Simulation summary

Zn2Cd4SeTe5 in Pmm2 by r²SCAN -> unit cell volume (12 atoms) 382.2 Å³, volume per atom 31.85 Å³
BaBeGeO4 in Cm by MACE-MPA-0 (machine-learned potential) -> unit cell volume 209.5 Å³, number of formula units Z 2
LiMnAs in F-43m by r²SCAN -> unit cell volume (Z = 4) 216.1 Å³
K3TaSb2O9 in Cmmm by PBEsol -> unit cell volume 378.4 Å³, number of formula units Z 2, volume per atom 12.61 Å³
potassium perrhenate in Cmcm by r2SCAN+rVV10 -> unit cell volume 421.2 Å³, number of atoms in the cell 24
AlSiS3 in C2/m by r2SCAN+rVV10 -> unit cell volume 384.8 Å³, number of formula units Z 4
Ti2Cr2CN in Imma by PBEsol -> unit cell volume (Z = 4) 248.5 Å³
Zr3Cr2C2N3 in I4mm by r²SCAN -> unit cell volume (Z = 2) 228.6 Å³
Mg2AsP7 in P1 by PET-MAD-S 1.6 (machine-learned potential) -> unit cell volume 201.9 Å³, number of formula units Z 1, volume per atom 20.19 Å³
Cs3GaO3 in C2/m by r2SCAN+U -> unit cell volume (28 atoms) 653.8 Å³
rock salt sodium chloride by r²SCAN -> unit cell volume (8 atoms) 176.6 Å³, volume per atom 22.07 Å³
ScHfNiPt in F-43m by r²SCAN -> unit cell volume 271.0 Å³, number of formula units Z 4
Fe6TlGe in P4/mmm by r²SCAN -> unit cell volume 106.1 Å³, number of formula units Z 1
Pb4Cd4S7Se in Cm by LDA -> unit cell volume 874.4 Å³, number of formula units Z 2
NbMnB2 in Amm2 by PET-OMat-S (machine-learned potential) -> unit cell volume (Z = 2) 81.04 Å³
SnSi5Ge6 in C2 by SevenNet-l3i5 (machine-learned potential) -> unit cell volume 550.5 Å³, number of atoms in the cell 24
niobium nitride in Fm-3m by SCAN -> unit cell volume (Z = 4) 85.10 Å³
niobium pentoxide in Fdd2 by r²SCAN (remark: doubtful: it relaxed to a cell whose proportions differ from the given one's by over 8%) -> unit cell volume (Z = 8) 1266 Å³
protactinium diantimonide in P4/nmm by r²SCAN -> unit cell volume 164.4 Å³, number of formula units Z 2, volume per atom 27.40 Å³
AlB2N2P in I-4m2 by vdW-DF3-opt1 -> unit cell volume (Z = 2) 113.0 Å³
ordered BeMgSe0.5Te1.5 in P-4m2 by vdW-DF3-opt1 -> unit cell volume (8 atoms) 204.8 Å³, volume per atom 25.60 Å³
orthorhombic tungsten diphosphide by MACE-MPA-0 (machine-learned potential) -> unit cell volume 175.2 Å³, number of atoms in the cell 12
Sc2ZrNiCu2Al2Ga in Amm2 by HSE06 -> unit cell volume 292.5 Å³, number of formula units Z 2, volume per atom 16.25 Å³
YHfB8 in Cmmm by r²SCAN -> unit cell volume (40 atoms) 385.6 Å³
Cd3GaN in Pm-3m by RPBE -> unit cell volume (5 atoms) 102.5 Å³
tetrataenite (FeNi) by PBEsol -> unit cell volume (Z = 1) 21.51 Å³
YGaSc3N5 in Cm by PBEsol -> unit cell volume 232.5 Å³, number of atoms in the cell 20
PtRu3Ni2Si3 in Amm2 by MACE-MPA-0 (machine-learned potential) -> unit cell volume (Z = 2) 227.6 Å³
Ga4AlAs5 in R3m by PET-OMat-S (machine-learned potential) -> unit cell volume (hexagonal axes) 712.9 Å³, number of formula units Z 3, volume per atom 23.76 Å³
HfIn2 in P4/mmm by r²SCAN -> unit cell volume 70.37 Å³, number of formula units Z 1, volume per atom 23.46 Å³
ordered Sr0.8Ca0.2S in I4/mmm by AM05 -> unit cell volume (20 atoms) 521.6 Å³
Cu3Co9O16 in R3m by r2SCAN+U -> unit cell volume (hexagonal axes, 84 atoms) 794.6 Å³